| Compound | Symmetry | System | Functional | Result |
|---|---|---|---|---|
| CdSnGeAsP | P1, triclinic | hole transport | HSE06 + SOC | max. power factor/τ (Seebeck magnitude ≥ 100 μV/K, T = 300 K) 3.6 ×10¹⁰ W/(m K² s); max. power factor/τ (Seebeck magnitude ≥ 100 μV/K, T = 600 K) 18 ×10¹⁰ W/(m K² s); max. power factor/τ (Seebeck magnitude ≥ 100 μV/K, T = 900 K) 42 ×10¹⁰ W/(m K² s) |
| barium lanthanum gold oxide BaLaAuO3 | Cmcm, orthorhombic | electron carriers | r²SCAN + SOC | peak τ-scaled power factor σS²/τ at 300 K 11 ×10¹⁰ W/(m K² s); peak τ-scaled power factor σS²/τ at 600 K 21 ×10¹⁰ W/(m K² s); peak τ-scaled power factor σS²/τ at 900 K 29 ×10¹⁰ W/(m K² s) |
| RbGeBr3 | Pna21 | holes | HSE06 + SOC | peak τ-scaled power factor σS²/τ at 300 K 2.2 ×10¹⁰ W/(m K² s); peak τ-scaled power factor σS²/τ at 600 K 6.1 ×10¹⁰ W/(m K² s); peak τ-scaled power factor σS²/τ at 900 K 11 ×10¹⁰ W/(m K² s) |
| Sn4Te3Se | Cmmm, orthorhombic | hole transport | HSE06 + SOC | max. power factor/τ (Seebeck magnitude ≥ 100 μV/K, T = 600 K) 66 ×10¹⁰ W/(m K² s) |